DFT results

compound & symmetry & theory & result \\
\hline
strontium lanthanum phosphide SrLa$_{5}$P$_{6}$ & C2/m, no. 12 & r²SCAN+rVV10 & interband ε2 (0.5 eV) 8.7; interband ε2 (0.75 eV) 5.6; interband ε2 (1 eV) 6.6; interband ε2 (1.25 eV) 7.2; interband ε2 (1.5 eV) 7.0; interband ε2 (2 eV) 6.2 \\
YPtSn$_{2}$ intermetallic & P4/nmm, no. 129 & DFT (r2SCAN) & interband ε2 (3 eV) 16; interband ε2 (5 eV) 9.2 \\
Mg$_{3}$Ag$_{7}$Ga$_{2}$ intermetallic & I4/mmm, no. 139 & DFT (r2SCAN) & interband ε2 (0.5 eV) 53; interband ε2 (0.75 eV) 54; interband ε2 (1 eV) 22; interband ε2 (1.25 eV) 9.1; interband ε2 (1.5 eV) 9.0; interband ε2 (2 eV) 13 \\
Ba$_{2}$Pd$_{4}$AuBi$_{3}$ intermetallic & P$\bar{4}$m2, no. 115 & r²SCAN+rVV10 & interband ε2 (3 eV) 8.0; interband ε2 (5 eV) 6.5 \\
calcium palladium boride Ca$_{2}$Pd$_{6}$B & P4/mmm, no. 123 & DFT (r2SCAN) & interband ε2 (0.5 eV) 21; interband ε2 (0.75 eV) 20; interband ε2 (1 eV) 26; interband ε2 (1.25 eV) 40; interband ε2 (1.5 eV) 29; interband ε2 (2 eV) 20 \\
VMn$_{4}$Al$_{3}$ intermetallic & P4/mmm, no. 123 & DFT (r2SCAN) & interband ε2 (3 eV) 15; interband ε2 (5 eV) 7.0 \\
Ba2PtZn3Sn4 & P-4m2 & DFT (r2SCAN) & interband ε2 (3 eV) 12; interband ε2 (5 eV) 7.3 \\
barium zinc fluoride Ba$_{4}$Zn$_{6}$F$_{19}$ & I23, no. 197 & DFT (r2SCAN) & interband ε2 (0.5 eV) 0.30; interband ε2 (0.75 eV) 0.84; interband ε2 (1 eV) 0.34; interband ε2 (1.25 eV) 0.17; interband ε2 (1.5 eV) 0.17; interband ε2 (2 eV) 0.10 \\
CuSi$_{3}$P$_{4}$ & Fmm2, no. 42 & DFT (r2SCAN) & interband ε2 (3 eV) 11; interband ε2 (5 eV) 11 \\
ordered Mg$_{0.5}$Zn$_{2.5}$Pd & Pbam, no. 55 & DFT (r2SCAN) & interband ε2 (0.5 eV) 74; interband ε2 (0.75 eV) 34; interband ε2 (1 eV) 14; interband ε2 (1.25 eV) 6.3; interband ε2 (1.5 eV) 4.8; interband ε2 (2 eV) 9.3 \\
Hf$_{4}$TiIn$_{3}$ intermetallic & P4/mmm, no. 123 & DFT (r2SCAN) & interband ε2 (3 eV) 15; interband ε2 (5 eV) 10 \\
AuSb2Te & R-3m & r²SCAN+rVV10 & interband ε2 (3 eV) 4.7; interband ε2 (5 eV) 2.8 \\
scandium gold silicide Sc$_{2}$AuSi$_{2}$ & P4/mbm, no. 127 & DFT (r2SCAN) & interband ε2 (0.5 eV) 24; interband ε2 (0.75 eV) 25; interband ε2 (1 eV) 23; interband ε2 (1.25 eV) 24; interband ε2 (1.5 eV) 21; interband ε2 (2 eV) 18 \\
NbMn2Ga5 & I4/mmm & DFT (r2SCAN) & interband ε2 (3 eV) 18; interband ε2 (5 eV) 15 \\
BaAuGa$_{11}$ intermetallic & C2/m, no. 12 & DFT (r2SCAN) & interband ε2 (0.5 eV) 144; interband ε2 (0.75 eV) 122; interband ε2 (1 eV) 89; interband ε2 (1.25 eV) 71; interband ε2 (1.5 eV) 59; interband ε2 (2 eV) 32 \\
Sc$_{5}$IrAg$_{4}$ intermetallic & P4/mmm, no. 123 & DFT (r2SCAN) & interband ε2 (0.5 eV) 46; interband ε2 (0.75 eV) 17; interband ε2 (1 eV) 10; interband ε2 (1.25 eV) 8.1; interband ε2 (1.5 eV) 7.7; interband ε2 (2 eV) 6.5 \\
Pd5Pt2Cu & Immm & DFT (r2SCAN) & interband ε2 (3 eV) 9.2; interband ε2 (5 eV) 4.6 \\
Ta$_{5}$Mo intermetallic & C2/m, no. 12 & DFT (r2SCAN) & interband ε2 (3 eV) 18; interband ε2 (5 eV) 16 \\
Ca$_{3}$MgAl intermetallic & Pm$\bar{3}$m, no. 221 & DFT (r2SCAN) & interband ε2 (3 eV) 5.6; interband ε2 (5 eV) 2.3 \\
YTaAl & P4/nmm & DFT (r2SCAN) & interband ε2 (0.5 eV) 48; interband ε2 (0.75 eV) 38; interband ε2 (1 eV) 30; interband ε2 (1.25 eV) 29; interband ε2 (1.5 eV) 22; interband ε2 (2 eV) 16 \\
Nb$_{2}$Rh$_{4}$Zn$_{3}$ intermetallic & C2/m, no. 12 & DFT (r2SCAN) & interband ε2 (0.5 eV) 43; interband ε2 (0.75 eV) 39; interband ε2 (1 eV) 33; interband ε2 (1.25 eV) 33; interband ε2 (1.5 eV) 31; interband ε2 (2 eV) 28 \\
Ti$_{3}$Ir$_{2}$Zn$_{3}$ intermetallic & P$\bar{6}$2m, no. 189 & DFT (r2SCAN) & interband ε2 (0.5 eV) 84; interband ε2 (0.75 eV) 62; interband ε2 (1 eV) 42; interband ε2 (1.25 eV) 31; interband ε2 (1.5 eV) 30; interband ε2 (2 eV) 26 \\
Au$_{4}$ZnBi intermetallic & P4/mmm, no. 123 & DFT (r2SCAN) & interband ε2 (0.5 eV) 103; interband ε2 (0.75 eV) 78; interband ε2 (1 eV) 72; interband ε2 (1.25 eV) 45; interband ε2 (1.5 eV) 30; interband ε2 (2 eV) 14 \\
calcium silicide Ca$_{3}$Si$_{5}$ & Fdd2, no. 43 & DFT (r2SCAN) & interband ε2 (0.5 eV) 34; interband ε2 (0.75 eV) 28; interband ε2 (1 eV) 23; interband ε2 (1.25 eV) 16; interband ε2 (1.5 eV) 19; interband ε2 (2 eV) 15 \\